PET-OMAD-S (machine-learned potential) gives K$_{4}$IBrCl$_{2}$F$_{4}$ [Amm2] (-1.5% biaxial strain parallel to (001)) a volume of 23.2 Å³/atom.

r²SCAN+rVV10 predicts that BiBaP [Cmcm] has an electrons per atom (filled shells, Ba 5p) of 6.0, a band centre from the Fermi level (filled shells, Ba 5p) of -13.53 eV, an electrons per atom (filled shells, Bi 6s) of 1.8, a band centre from the Fermi level (filled shells, Bi 6s) of -10.53 eV, an electrons per atom (filled shells, Bi 6p) of 3.6 and a band centre from the Fermi level (filled shells, Bi 6p) of -2.11 eV.

r²SCAN+U+rVV10 predicts that Cs2AgNiCl6 [I4/mmm] has a field gradient Vzz (Ni) of -6.22 ×10²¹ V/m², a field gradient's asymmetry (Ni) of 0.00, a quadrupole coupling size (Ni) of 24.4 MHz and a highest NQR line (Ni) of 12.2 MHz.

r2SCAN meta-GGA gives a neutral iron vacancy in Co$_{3}$Fe [Fm$\bar{3}$m] (Fe-rich chemical potentials) a unrelaxed formation energy of 2.03 eV and a change of net moment of -2.7 μB.

PBEsol + SOC gives CaLa4Te5 [I4/mmm] an electron phonon coupling lambda of 0.37, a three lowest branches share of lambda of 19 %, a superconducting temperature of 0.00 K, a superconducting temperature anisotropic of 0.00 K, a Sommerfeld coefficient with phonon enhancement of 20 mJ/(K² mol of formula units) and a states of both spins at Fermi level of 0.61 per eV per atom.

r2SCAN meta-GGA gives Mg$_{6}$SrBa [Amm2] a reflectance (450 nm) of 67 %, a reflectance (550 nm) of 68 %, a reflectance (633 nm) of 79 % and a reflectance (650 nm) of 79 %.

r2SCAN meta-GGA predicts that Sn$_{5}$Pd$_{4}$Mg [C2/m] has a states at the Fermi level per eV per atom of its element (Pd 4d) of 0.19, a states at the Fermi level per eV per atom of its element (Sn 5s) of 0.13 and a states at the Fermi level per eV per atom of its element (Sn 5p) of 0.35.

r2SCAN meta-GGA gives the (0001) surface of Hf3Ta2Si3N [P63/mcm] a surface energy of 2.50 J/m2.

DFT (PBEsol) gives ZnHfO3 [R-3] a lowest optical phonon at the zone centre (negative if imaginary) of 107.2 cm⁻¹, a mean electronic relative permittivity of 4.774, a long-wavelength refractive index (mean over directions) of 2.185 and a birefringence (extraordinary less ordinary index) of -0.132.

r2SCAN meta-GGA predicts that Yb on Ta's site in amorphous Ta2O5 (mean over sites, Fermi level at the valence band's top, against fcc Yb and bcc Ta) (remark: the same calculation in HSE06 failed its lab check; a learned potential made the glass) has a formation energy (charge 0) of 3.63 eV, a formation energy (charge -1) of 4.49 eV and a formation energy (charge -3) of 8.52 eV.

r2SCAN meta-GGA predicts that strontium thioaluminate [Fddd] (T = 300 K) has a lattice thermal conductivity of 3.1 W/(m K), an isotopically pure lattice thermal conductivity of 3.1 W/(m K), a lattice thermal conductivity in 100 nm grains of 2.0 W/(m K), a lattice thermal diffusivity of 2.0 mm²/s, an isochoric heat capacity of 1.52 MJ/(m³ K) and a heat capacity weighted anharmonic linewidth percent of frequency of 1.4.

r²SCAN+rVV10 predicts that amorphous Hf$_{0.85}$Si$_{0.15}$O$_{1.405}$N$_{0.396}$ (remark: a learned potential made the glass; this method failed its lab check; its conductivities tend to be low) has a Allen-Feldman thermal conductivity (100 K) of 0.374 W/(m K), a Allen-Feldman thermal conductivity (150 K) of 0.514 W/(m K), a Allen-Feldman thermal conductivity (200 K) of 0.622 W/(m K), a Allen-Feldman thermal conductivity (250 K) of 0.703 W/(m K), a Allen-Feldman thermal conductivity (400 K) of 0.839 W/(m K) and a Allen-Feldman thermal conductivity (500 K) of 0.883 W/(m K).

Stillinger-Weber (force field) gives Hg$_{2}$Cd$_{4}$S$_{4}$TeSe [P1] (+1.5% biaxial strain parallel to (001)) an energy relative to the unstrained cell of 4.178 meV/atom and a mean in-plane stress, positive in tension of 1.656 GPa.

r²SCAN+rVV10 gives the (101) facet of SnZn$_{2}$Se$_{4}$ [I$\bar{4}$2m] (terminated by Se over Zn, from the bulk band edges) a surface electron affinity of 4.63 eV.

r2SCAN meta-GGA gives a random substitutional alloy of Ti$_{2.2}$Mn$_{0.8}$AlC [Pm$\bar{3}$m] a volume of 14.1 Å³/atom.

r²SCAN+rVV10 gives C20H10Br2N2 [C2/c] an electron density of states mass of 3.6 m_e, an effective density of conduction states at 300 K of 1.7e+20 per cm³, a distance to the next conduction band of 0.01 eV, a hole mass of 3.1 m_e, a hole density of states mass of 3.7 m_e and an effective density of valence states at 300 K of 1.8e+20 per cm³.

r2SCAN meta-GGA predicts that the (311) surface of Rh6In2Si [Fm-3m] has a work function of 4.68 eV.

r2SCAN meta-GGA predicts that omega-tungsten diboride has a percent change of axes for 1 percent of volume (a) of 0.37 and a percent change of axes for 1 percent of volume (c) of 0.25.

r²SCAN+rVV10 predicts that the (110) facet of Cd$_{6}$SiTe$_{8}$ [F$\bar{4}$3m] has a surface energy of 0.23 J/m2.

r²SCAN+rVV10 predicts that MnCoNiS$_{3}$ [P2$_{1}$/m] has a largest spin moment within a sphere of 3.46 μB.

r2SCAN meta-GGA gives NiCo$_{2}$P [I$\bar{4}$] a magnetic moment of 0.28 μB/atom.

r2SCAN meta-GGA predicts that Al$_{2}$Ga$_{2}$GeO$_{8}$ [C2/m] has a nearest neighbours (Al–O) of 1.75 Å, a nearest neighbours (Ge–O) of 1.84 Å and a nearest neighbours (Ga–O) of 1.91 Å.

r2SCAN meta-GGA gives AlZr$_{3}$C [Pm$\bar{3}$m] a bulk modulus of 142 GPa.

HISS predicts that V3PdAu [Fmm2] has a volume of 14.1 Å³/atom.

HSE06 hybrid DFT gives substitutional fluorine on the selenium site in Al$_{2}$GaCu$_{3}$Se$_{6}$ [C2] (Wyck. 4c, x/a = 0.25, y/b = 0.38, z/c = 0.0) (remark: further charges may be stable) a transition level above valence band (+1/-1) of 1.12 eV and a transition level below conduction band (+1/-1) of 0.80 eV.

r²SCAN with the coupling to phonons gives Tc3N [P-3m1] (spin-orbit: if heavy) a Sommerfeld coefficient γ in r2SCAN, with any correction for spin-orbit coupling of 9.29 mJ/(mol K²).

r²SCAN+rVV10 predicts that CuAu2GeTe4 [I-4] has a unscreened plasma energy of free electrons of 3.18 eV, a lowest plasmon of 14.09 eV, a sunlight absorbed by an opaque piece of 62 %, a daylight through a 10 nm film of 55 %, a width of hyperbolic range of 0.00 eV and a mean interband ε2 from 800 to 2500 nm of 12.

r2SCAN meta-GGA gives Nb$_{4}$Ra$_{5}$O$_{15}$ [P$\bar{3}$m1] a shear modulus of 56 GPa and a Young's modulus of 145 GPa.

r2SCAN meta-GGA gives Rb4BaOF4 [I4/m] a magnetic moment of 0.00 μB/atom.

r²SCAN+rVV10 predicts that Ag$_{2}$RbSbCl$_{6}$ [R3] has an electron effective mass of 1.50 m_e.

r²SCAN+U+rVV10 gives MgCoO$_{2}$H$_{2}$Cl$_{2}$ [P3m1] an electron mass (in the ab plane) of 26 m_e.

RPA+ on r²SCAN's orbitals gives V$_\text{O}$-mediated F$_\text{O}$ diffusion in bixbyite yttria (q = +1) (remark: this method missed its lab check) a migration barrier (in all three dimensions) of 2.12 eV.